{"compound": "NbCrW2Os12", "space_group": "#156", "method": "DFT (PBEsol)", "conventional cell volume [Å³]": 227.1, "number of atoms in the cell": 16, "volume per atom [Å³]": 14.19}
{"compound": "CsCmO3", "space_group": "#221", "method": "r2SCAN meta-GGA", "unit cell volume (5 atoms) [Å³]": 84.50, "volume per atom [Å³]": 16.90}
{"compound": "NiAu2", "space_group": "I4/mmm", "method": "HSE06 hybrid DFT", "cell volume V (Z = 2) [Å³]": 90.81}
{"compound": "HfFe6Ge6-type LuMn6Sn6", "method": "DFT (PBE)", "unit cell volume (Z = 1) [Å³]": 228.3, "volume per atom [Å³]": 17.56}
{"compound": "Mg4CdNiO6", "space_group": "P2/m", "method": "DFT-LDA", "unit cell volume (12 atoms) [Å³]": 114.9}
{"compound": "BaAgInGa2", "space_group": "#44", "method": "DFT (PBEsol)", "volume of the unit cell (10 atoms) [Å³]": 238.2}
{"compound": "ScAgPtZn", "space_group": "F-43m", "method": "PET-OMat-S (machine-learned potential)", "conventional cell volume (16 atoms) [Å³]": 271.9}
{"compound": "Ba2Mn2Ni2Sb3As", "space_group": "#5", "method": "SevenNet-l3i5 (machine-learned potential)", "unit-cell volume [Å³]": 476.6, "number of formula units Z": 2, "volume per atom [Å³]": 23.83}
{"compound": "AlV3O9", "space_group": "#15", "method": "r2SCAN+rVV10", "unit cell volume [Å³]": 741.0, "number of formula units Z": 4, "volume per atom [Å³]": 14.25}
{"compound": "delta-niobium nitride", "method": "DFT (PBE)", "conventional cell volume (Z = 4) [Å³]": 86.58}
{"compound": "LiMgAsO4", "space_group": "#82", "method": "r2SCAN meta-GGA", "unit cell volume (14 atoms) [Å³]": 182.3}
{"compound": "BiP3Se2Te4", "space_group": "#44", "method": "DFT (PBEsol)", "volume of the conventional unit cell (Z = 2) [Å³]": 485.6}
{"compound": "zinc-blende copper(I) chloride", "method": "DFT (PBE)", "unit cell volume (8 atoms) [Å³]": 160.0}
{"compound": "Rb2CaThS4", "space_group": "P2/m", "method": "r2SCAN meta-GGA", "volume of the unit cell [Å³]": 233.8, "number of atoms in the cell": 8}
{"compound": "MoSi2", "space_group": "Pnma", "method": "r2SCAN+SOC", "volume of the unit cell (12 atoms) [Å³]": 168.9}
{"compound": "CsRbCdNiF6", "space_group": "#216", "method": "LDA+U", "remark": "not the ground state", "volume of the unit cell (40 atoms) [Å³]": 581.7}
{"compound": "RuIr", "space_group": "#123", "method": "DFT-LDA", "conventional cell volume [Å³]": 26.77, "number of formula units Z": 1, "volume per atom [Å³]": 13.38}
{"compound": "Na2SnSCl2", "space_group": "#44", "method": "r2SCAN+rVV10", "volume of the conventional unit cell [Å³]": 281.9, "number of atoms in the cell": 12}
{"compound": "HgZn2S2Te", "space_group": "P3m1", "method": "HISS", "conventional cell volume (12 atoms) [Å³]": 290.8}
{"compound": "titanium dioxide", "space_group": "#154", "method": "PET-OMat-S (machine-learned potential)", "cell volume V (Z = 3) [Å³]": 182.1, "volume per atom [Å³]": 20.23}
{"compound": "AuAgC4N4", "space_group": "#13", "method": "PET-OMAD-S (machine-learned potential)", "remark": "doubtful: it relaxed to a cell whose proportions differ from the given one's by over 8%", "unit-cell volume (20 atoms) [Å³]": 385.1, "volume per atom [Å³]": 19.25}
{"compound": "CuO2", "space_group": "R-3m", "method": "DFT-LDA", "unit-cell volume (hexagonal axes) [Å³]": 83.70, "number of atoms in the cell": 9}
{"compound": "Pb3MgS4", "space_group": "#166", "method": "DFT (PBEsol)", "volume of the conventional unit cell (hexagonal axes, Z = 3) [Å³]": 567.0}
{"compound": "TaW2Ru", "space_group": "#216", "method": "rMS-RPBEl", "cell volume V (16 atoms) [Å³]": 251.4}
{"compound": "MnPb4", "space_group": "#69", "method": "r2SCAN meta-GGA", "remark": "not the ground state", "unit cell volume [Å³]": 593.9, "number of formula units Z": 4}
{"compound": "NaBiTe2", "space_group": "I41/amd", "method": "DFT (PBEsol)", "unit cell volume [Å³]": 502.9, "number of formula units Z": 4}
{"compound": "CdZn2Te3", "space_group": "C2221", "method": "r2SCAN meta-GGA", "volume of the unit cell (Z = 4) [Å³]": 735.3}
{"compound": "BST50", "space_group": "#107", "method": "MACE-MPA-0 (machine-learned potential)", "cell volume V [Å³]": 257.5, "number of atoms in the cell": 20}
{"compound": "zinc-blende BP", "space_group": "F-43m", "method": "r2SCAN+rVV10", "cell volume (Z = 4) [Å³]": 93.04}
{"compound": "Ti4N5", "space_group": "#2", "method": "r2SCAN meta-GGA", "unit cell volume [Å³]": 184.5, "number of atoms in the cell": 18}
{"compound": "InGeTe3", "space_group": "#11", "method": "r2SCAN+rVV10", "conventional cell volume (10 atoms) [Å³]": 308.8, "volume per atom [Å³]": 30.88}
{"compound": "Ti3GeO8", "space_group": "#12", "method": "rigid-ion Morse (force field)", "conventional cell volume (24 atoms) [Å³]": 244.6}